Simulation summary

[vdW-DF-cx] orthorhombic GeS₂ in #43: ΔHf = -0.3 eV/atom [experiment: GeS2 (phase not stated): formation enthalpy -125.4 kJ/mol (298 K)]
[r2SCAN+U shifted to the HSE06 gap] Ra₃Fe₂AmO₉ in #164: calculated offset of the absorption onset above the band gap = 0.00 eV, lowest photon energy with direct absorption coefficient α_dir ≥ 10 μm⁻¹ = 1.89 eV, optical absorption coefficient for vertical transitions at a wavelength of 589 nm = 1.5 per μm, ideal solar cell efficiency for a 0.5 μm thick absorber with direct absorption only = 23.9 %
[DFT-r2SCAN] amorphous Hf55Al45 oxynitride with 34% N (remark: a learned potential made the glass): total dielectric constant (electronic + ionic) = 17.0
[DFT-r2SCAN] Y₂CS (10-11) surface in #166, terminated by half a layer of S, with Y beneath: isotropic surface stress f (tensile positive) = 1.1 N/m
[DFT-r2SCAN] Sr₂PdPt₃In₄ in #115: ρ_calc = 9.40 g/cm^3
[r2SCAN+rVV10] NdNiGa₂ in #65: energy width of the hyperbolic regime = 0.00 eV, chroma √(a*² + b*²) = 6, lightness index L* = 73, a* (redness/greenness) = 0.00, yellowness (b*) = 6, minimum principal-axis plasma energy ħω_p,min = 2.39 eV
[DFT-r2SCAN] ZrCuSiAs-type LaZnAsO in #129, XPS La 3d signal, reference: fcc lanthanum, in space group 225: initial-state BE shift = -1.16 eV
[r2SCAN+rVV10] amorphous Sn15Se85 (remark: a learned potential made the glass; its conductivities tend to be high): Cahill-Watson-Pohl minimum thermal conductivity at T = 300 K = 0.23 W/m-K, Cahill-Pohl minimum thermal conductivity at high temperature = 0.23 W/m-K, longitudinal speed of sound = 2.00 km/s, transverse sound velocity = 1.06 km/s
[r2SCAN + SOC] Cs₂CrBr₂Cl₂ in #64: MAE density = 0.00 MJ/m³, anisotropy energy E_ani = 0.00 meV per magnetic atom, spin contribution to the magnetization = 0.20 T
[DFT-r2SCAN] BaCuGa in #198: Ba 5d projected DOS at the Fermi level (states/eV per Ba atom) = 0.30, Cu 3d projected DOS at the Fermi level (states/eV per Cu atom) = 0.040, Ga 4s projected DOS at the Fermi level (states/eV per Ga atom) = 0.014, Ga 4p projected DOS at the Fermi level (states/eV per Ga atom) = 0.29
[r2SCAN+U+rVV10 shifted to the HSE06 gap] Pb3MnBr8 in C222: lowest photon energy with direct absorption coefficient α_dir ≥ 1 μm⁻¹ = 2.94 eV, calculated offset of the absorption onset above the band gap = 0.08 eV, lowest photon energy with direct absorption coefficient α_dir ≥ 10 μm⁻¹ = 3.23 eV, optical absorption coefficient for vertical transitions at a wavelength of 589 nm = 0.00 per μm, ideal solar cell efficiency for a 0.5 μm thick absorber with direct absorption only = 5.2 %
[r2SCAN + SOC] Rb₂Pt(CN)₄ in #74, electron transport: (S²σ/τ)_max at T = 300 K subject to abs(S) ≥ 100 μV/K = 7.3 ×10¹⁰ W/(m K² s)